First-principles data

Task: estimate the CHGNet 0.3.0 (machine-learned potential) result for Cd<sub>2</sub>Hf<sub>3</sub>Ca<sub>3</sub>C<sub>2</sub> (space group P-4m2, #115).
Answer: cell volume 212.4 Å³, number of atoms in the cell 10 and volume per atom 21.24 Å³

Q: What does r²SCAN give for AgNaKPS<sub>4</sub> (space group I-4, #82)?
A: The unit cell volume is 379.2 Å³, the number of atoms in the cell is 16 and the volume per atom is 23.70 Å³.

Q: What does r2SCAN+SOC give for monoclinic In2AlGaP3As (space group Cm)?
A: The cell volume (16 atoms) is 376.5 Å³.

Q: What does BLYP+U give for ErSb<sub>2</sub>O<sub>4</sub>Cl (space group P4/mmm, #123)?
A: The conventional cell volume is 136.5 Å³ and the number of atoms in the cell is 8.